Computed values

monoclinic PaKCs2S4 (P2/m) was studied in DFT-HSE06, where its calculated smallest direct gap equals 2.92 eV, its calculated energy gap including spin-orbit interaction equals 2.52 eV and its calculated minimum vertical band gap in the presence of SOC equals 2.72 eV. Within DFT-HSE06, Ti5Si3(0001)/Si(111) interface with N substituted for Si (sheet concentration of 1.95×10¹⁴ atoms/cm²) (remark: another sort of site lies lower; a lone dopant may differ; an idealized interface; the same calculation in r2SCAN failed its lab check) is found to have an n-SBH shift relative to the undoped interface of -0.11 eV. monoclinic SnNiF4 (C2) was studied in r2SCAN+U+rVV10, where its energy above the convex hull equals 47 meV/atom, its crystal density equals 5.10 g/cm³ and its formation energy per atom including spin-orbit coupling equals -2.307 eV per atom. Within HSE06+SOC, tetragonal barium tritelluride (P-421m) is found to have an intrinsic Seebeck coefficient at 900 K with DOS scattering of -691 μV K⁻¹. Within DFT-r2SCAN, monoclinic MoVNb3 (C2/m) (remark: metallic, and in good metals electrons carry most of the heat) is found to have a Pugh's ratio B/G of 2.98, a longitudinal acoustic velocity of 5.47 km s⁻¹, a shear wave velocity of 2.63 km s⁻¹, a Debye sound velocity vD of 2.96 km s⁻¹, a Debye temperature θD of 344 K and a minimal lattice thermal conductivity (k_min) of 0.91 W/mK. A self-trapped hole (STH) in monoclinic titanium pyroarsenate (C2/c) was studied in DFT-r2SCAN, where its stabilisation energy of the self-trapped state equals 0.76 eV, its energy level above the valence band maximum equals 2.09 eV, its lattice distortion energy equals 1.33 eV and its activation energy for hopping equals 0.40 eV. Within r2SCAN+SOC, orthorhombic CoV2Si (Ama2) is found to have a m_orb(Co) for M ∥ a of 0.029 Bohr magnetons. Within DFT-HSE06, substitutional Ca on the Y site (Ca(Y)) in tetragonal yttrium thiophosphate (I41/acd) (site 8a: 0 0.25 0.38) (remark: further charges may be stable) is found to have a transition level ε(+/−) measured from the VBM of 0.36 eV and a transition level ε(+/−) measured down from the CBM of 2.85 eV. Ba3Sn2P4 (C2/c) was studied in r2SCAN+rVV10, where its mean atoms-in-molecules (AIM) basin volume for Ba equals 29.2 Å^3, its mean atoms-in-molecules (AIM) basin volume for Sn equals 24.9 Å^3 and its mean atoms-in-molecules (AIM) basin volume for P equals 37.1 Å^3. Within r2SCAN with HSE06 band edges, substitutional Al on the Mg site (Al(Mg)) in tetragonal ZnCdMg6O8 (P4/mmm) (Wyckoff position 1b at (0, 0, 0.5), most favourable chemical potential limit for the defect) is found to have an E_f(q = +1, EF = E_VBM) of -0.22 eV and an E_f(q = 0, EF = E_VBM) of 2.72 eV. Sr vacancy in Sr6SeS5 (C2/m) (site 8j at 0.25 0.33 0.75) was studied in DFT-HSE06, where its transition level ε(2+/2−) measured from the VBM equals 0.84 eV and its transition level ε(2+/2−) measured down from the CBM equals 2.51 eV. tetragonal CoCs3F5 (I4/mcm) was studied in r2SCAN+U, where its net magnetization equals 0.17 T. Within DFT-HSE06, rhombohedral barium silicofluoride (R-3m) (uniaxial strain ε = +2% along [0001]) is found to have a mean lateral strain ε_lat of -0.447 %. Within r2SCAN+rVV10, Ag(111) on Na2O(111) (antifluorite structure) (remark: this method failed a lab check: a work of adhesion's change between two substrates) is found to have a separation work of 0.51 J/m^2, an adhesion work (no more than twice the surface energy of the metal) of 0.51 J/m^2 and a Young–Dupré contact angle of 126 degrees. triclinic C4H10N4Na2O7 (P-1) was studied in r2SCAN+rVV10, where its hydrogen 1s occupation number per atom equals 0.5 and its occupied H 1s band center relative to the valence band maximum equals -5.71 eV. Within r2SCAN+rVV10, rhombohedral Si2I (R-3m) is found to have a lowest ω_opt(Γ) (< 0 if imaginary) of 28.44 cm^-1, a mean phonon thermal conductivity κph at a temperature of 300 K of 17.19 W/mK, a phonon thermal conductivity perpendicular to the c-axis at 300 K of 25.15 W/mK and a mean κ_lat of the monoisotopic crystal at T = 300 K of 17.71 W/mK. rhombohedral ZnBe3Ta2 (R-3m) was studied in r2SCAN+rVV10, where its shear modulus μ equals 134 GPa and its Young's modulus (Y) equals 320 GPa. Within DFT-r2SCAN, orthorhombic Y2Li2Ge3 (Cmcm) is found to have a formation energy of -0.76 eV per atom. Cs2RbAsF6 (Fm-3m) (+1.6% uniaxial strain along [110]) was studied in mBEEF, where its strain energy equals 0.445 meV/atom and its uniaxial stress σ (positive in tension) equals 0.462 GPa. Na3GdI3Br3 (R3) was studied in DFT-HSE06, where its calculated smallest direct gap equals 4.39 eV. Within MVS, monoclinic Ni2FeTe4 (C2/m) ((100) biaxial strain, ε = +1%) is found to have a magnetic moment per atom of 0.27 μ_B/atom. Within DFT-r2SCAN, triclinic NH4ZnBP2O8 (P-1) is found to have a phonon cutoff frequency of 3434 cm^-1, a maximum ωLO(Γ) of 3434 cm^-1, an average phonon wavenumber of 840 cm^-1, a first-moment Debye temperature of 1611 K, a largest gap in the phonon spectrum of 1412 cm^-1 and a zero-point energy of 156.2 meV/atom. Within r2SCAN+rVV10, monoclinic Mg2La2Sb3 (C2/m) is found to have an electronic density of states at the Fermi level N(EF) of 0.59 per eV per atom. trigonal germanium monosulfide (P3m1) (T = 600 K) was studied in r2SCAN+rVV10, where its a-axis lattice thermal conductivity of a single 100 nm grain equals 4.8 W/mK, its lattice thermal conductivity along the b axis within a single 100 nm grain equals 4.8 W/mK and its c-axis lattice thermal conductivity of a single 100 nm grain equals 1.0 W/mK.